* Ca2AuP (calcium gold phosphide) [Fm-3m]: DFT-PBEsol lowest optical phonon at the zone centre (negative if imaginary) 80.84 cm⁻¹, mean lattice thermal conductivity at 300 K 1.643 W/(m K), mean lattice thermal conductivity at 300 K with a single isotope of each element 1.651 W/(m K)
* intermetallic Mn3Pd2 [P4/mmm]: DFT-PBEsol (remark: not the ground state; doubtful) lowest optical phonon at the zone centre (negative if imaginary) 62.19 cm⁻¹
* Ca2S2Se3TeZn4 [C2]: DFT-PBEsol lowest optical phonon at the zone centre (negative if imaginary) 46.11 cm⁻¹
* Ga3AlSb4 (gallium aluminum antimonide) [Amm2], +2.4% [001] uniaxial strain, lateral dimensions fixed: DFT-PBEsol lowest optical phonon at the zone centre (negative if imaginary) 41.71 cm⁻¹
* KCd2InSe4 (potassium cadmium indium selenide) [I-42m]: DFT-PBEsol lowest optical phonon at the zone centre (negative if imaginary) 32.05 cm⁻¹
* Sc4Ga3Si5 (scandium gallium silicide) [Cm]: PET-OMat-S (machine-learned potential) lowest optical phonon at the zone centre (negative if imaginary) 74.85 cm⁻¹
* RuCo2Ag [P3m1]: DFT-r2SCAN lowest optical phonon at the zone centre (negative if imaginary) 62.76 cm⁻¹
* S [I4/mmm]: r2SCAN+D3(BJ) lowest optical phonon at the zone centre (negative if imaginary) 195.4 cm⁻¹